formula & functional & remark & valence-edge offset (hole barrier) [eV] \\
\hline
Zr$_{0.6}$Y$_{0.4}$O$_{1.8}$ gate dielectric on GaN & r²SCAN with hybrid band edges & a learned potential made the glass & 1.151 \\